Calculated properties

rhombohedral ordered Mg0.5Hg0.5Te in R3m, No. 160, (11-20) surface
functional: r²SCAN+rVV10
remark: on (11−20), O next to Mg, H to Te
dissociative chemisorption energy of H2O with neighbouring fragments, using the run's exchange-correlation functional: -0.77 eV